Simulation summary

Compound & Symmetry & Method & Spin polarization at the Fermi level [%] \\
\hline
hexagonal MnRuAs & P-62m & DFT-r2SCAN & -50 \\
Ag2NiF6 & P42/mnm & r²SCAN+U & -100 \\
Na2Ni2USe4 & P-1 & DFT-r2SCAN & -99 \\
tetragonal Ca$_2$NiO$_4$ & I4/mmm & r²SCAN+U & 100 \\